Crystal, Symmetry, Functional, Remark, Result
Sc3Ni2Si3, #63, r²SCAN, -, net magnetic moment per formula unit 0.00 μB
Fe2PtNi5, Pbam, EV93, another spin order may be lower, total spin moment 9.79 μB per formula unit
Ca3Cr2O7, #36, PBE+U, -, magnetic moment 0.00 μB/formula unit
CaScPd2, #225, PBE, -, net moment 0.00 μB per formula unit
YHf4TaGa4, #83, r²SCAN, -, magnetic moment 0.00 μB per formula unit
Ni2PtPd, C2/m, PBEsol, another spin order may be lower, net moment 2.02 μB per formula unit
Ag16Cd7ZrSi8O32, #1, r²SCAN, -, total magnetic moment 0.00 μB per formula unit
Ti8Fe6IrRh, #139, r²SCAN, doubtful; another spin order may be lower, net magnetic moment 1.95 μB per formula unit
Mn4Te3S, #160, PBE, -, net magnetic moment 10.0 μB/formula unit
CsBa2InPa2O9, Amm2, r²SCAN, -, net moment 0.00 μB/formula unit
Cr2CoNi5, I4/mmm, r²SCAN, doubtful; another spin order may be lower, total spin moment per formula unit 3.33 μB
Au2CoSn, #216, optB88-vdW+SOC, another spin order may be lower, net magnetic moment 1.09 μB per formula unit
Sr2MnSbO6, #87, r2SCAN+U, -, net moment 4.0 μB per formula unit
Y2Cu2Ge3, #63, r²SCAN, -, net moment per formula unit 0.00 μB
ScC6As, #186, r²SCAN, -, magnetic moment 0.00 μB/formula unit
La2SnS4, #122, r2SCAN+rVV10, -, magnetic moment per formula unit 0.00 μB